DFT results

Zr5Ge3 in P63/mcm by r2SCAN -> vibrational free energy (50 K) 32 meV/atom, vibrational free energy (100 K) 29 meV/atom, vibrational free energy (200 K) 12 meV/atom, vibrational free energy (298 K) -16 meV/atom, vibrational free energy (600 K) -145 meV/atom, vibrational free energy (1000 K) -375 meV/atom
W2Y2O7 in C2/m by r2SCAN+U -> vibrational free energy (50 K) 63 meV/atom, vibrational free energy (100 K) 62 meV/atom, vibrational free energy (200 K) 52 meV/atom, vibrational free energy (298 K) 34 meV/atom, vibrational free energy (600 K) -56 meV/atom, vibrational free energy (1000 K) -231 meV/atom
RuNa4H6 in R-3c by r2SCAN -> vibrational free energy (50 K) 114 meV/atom, vibrational free energy (100 K) 112 meV/atom, vibrational free energy (200 K) 103 meV/atom, vibrational free energy (298 K) 88 meV/atom, vibrational free energy (600 K) 14 meV/atom, vibrational free energy (1000 K) -131 meV/atom
K5Te3 in I4/m by r2SCAN+rVV10 -> vibrational free energy (50 K) 15 meV/atom, vibrational free energy (100 K) 7 meV/atom, vibrational free energy (200 K) -25 meV/atom, vibrational free energy (298 K) -68 meV/atom, vibrational free energy (600 K) -247 meV/atom, vibrational free energy (1000 K) -544 meV/atom
Cd2Cu2Ba2S5 in C2/m by r2SCAN -> vibrational free energy (50 K) 27 meV/atom, vibrational free energy (100 K) 22 meV/atom, vibrational free energy (200 K) -1 meV/atom, vibrational free energy (298 K) -36 meV/atom, vibrational free energy (600 K) -184 meV/atom, vibrational free energy (1000 K) -440 meV/atom
ZnAs2 in P21/c by r2SCAN -> vibrational free energy (50 K) 31 meV/atom, vibrational free energy (100 K) 27 meV/atom, vibrational free energy (200 K) 8 meV/atom, vibrational free energy (298 K) -22 meV/atom, vibrational free energy (600 K) -157 meV/atom, vibrational free energy (1000 K) -394 meV/atom
Zn2TeSe in P3m1 by r2SCAN+rVV10 -> vibrational free energy (50 K) 25 meV/atom, vibrational free energy (100 K) 19 meV/atom, vibrational free energy (200 K) -4 meV/atom, vibrational free energy (298 K) -39 meV/atom, vibrational free energy (600 K) -190 meV/atom, vibrational free energy (1000 K) -450 meV/atom
MnMg2O4 in Cmmm by r2SCAN+U -> vibrational free energy (50 K) 78 meV/atom, vibrational free energy (100 K) 78 meV/atom, vibrational free energy (200 K) 73 meV/atom, vibrational free energy (298 K) 63 meV/atom, vibrational free energy (600 K) -3 meV/atom, vibrational free energy (1000 K) -145 meV/atom
calcium thioaluminate (CaAl2S4) in Fddd by r2SCAN -> vibrational free energy (50 K) 48 meV/atom, vibrational free energy (100 K) 46 meV/atom, vibrational free energy (200 K) 33 meV/atom, vibrational free energy (298 K) 11 meV/atom, vibrational free energy (600 K) -96 meV/atom, vibrational free energy (1000 K) -296 meV/atom
Al7Au3Ca in R-3c by r2SCAN -> vibrational free energy (50 K) 36 meV/atom, vibrational free energy (100 K) 33 meV/atom, vibrational free energy (200 K) 17 meV/atom, vibrational free energy (298 K) -10 meV/atom, vibrational free energy (600 K) -133 meV/atom, vibrational free energy (1000 K) -356 meV/atom
Al3GaO6 in P-1 by r2SCAN -> vibrational free energy (50 K) 88 meV/atom, vibrational free energy (100 K) 87 meV/atom, vibrational free energy (200 K) 83 meV/atom, vibrational free energy (298 K) 73 meV/atom, vibrational free energy (600 K) 11 meV/atom, vibrational free energy (1000 K) -124 meV/atom
Ni13Dy3B2 in P6/mmm by r2SCAN -> vibrational free energy (50 K) 41 meV/atom, vibrational free energy (100 K) 38 meV/atom, vibrational free energy (200 K) 22 meV/atom, vibrational free energy (298 K) -3 meV/atom, vibrational free energy (600 K) -122 meV/atom, vibrational free energy (1000 K) -338 meV/atom
neodymium sesquisulfide (Nd2S3) in Pnma by r2SCAN -> vibrational free energy (50 K) 33 meV/atom, vibrational free energy (100 K) 30 meV/atom, vibrational free energy (200 K) 12 meV/atom, vibrational free energy (298 K) -17 meV/atom, vibrational free energy (600 K) -146 meV/atom, vibrational free energy (1000 K) -377 meV/atom
Zn4B6O12Se in I-43m by r2SCAN -> vibrational free energy (50 K) 105 meV/atom, vibrational free energy (100 K) 104 meV/atom, vibrational free energy (200 K) 99 meV/atom, vibrational free energy (298 K) 88 meV/atom, vibrational free energy (600 K) 27 meV/atom, vibrational free energy (1000 K) -103 meV/atom
cubic zinc dioxide by r2SCAN -> vibrational free energy (50 K) 67 meV/atom, vibrational free energy (100 K) 65 meV/atom, vibrational free energy (200 K) 57 meV/atom, vibrational free energy (298 K) 41 meV/atom, vibrational free energy (600 K) -44 meV/atom, vibrational free energy (1000 K) -213 meV/atom
Y7GdO12 in I212121 by r2SCAN -> vibrational free energy (50 K) 59 meV/atom, vibrational free energy (100 K) 57 meV/atom, vibrational free energy (200 K) 48 meV/atom, vibrational free energy (298 K) 32 meV/atom, vibrational free energy (600 K) -58 meV/atom, vibrational free energy (1000 K) -234 meV/atom